{"compound": "MgZr₃", "space_group": "I4/mmm, No. 139", "method": "EAM (force field)", "cell volume (Z = 2) [Å³]": 180.0}
{"compound": "La₂CuAl₃", "space_group": "Cm, No. 8", "method": "MACE-MPA-0 (machine-learned potential)", "unit-cell volume (12 atoms) [Å³]": 273.2, "volume per atom [Å³]": 22.77}
{"compound": "SrGaN", "space_group": "P4/nmm, No. 129", "method": "r2SCAN meta-GGA", "conventional cell volume (6 atoms) [Å³]": 112.0}
{"compound": "C₃Si₅", "space_group": "R3m, No. 160", "method": "PET-OMAD-S (machine-learned potential)", "cell volume (hexagonal axes) [Å³]": 294.7, "number of atoms in the cell": 24, "volume per atom [Å³]": 12.28}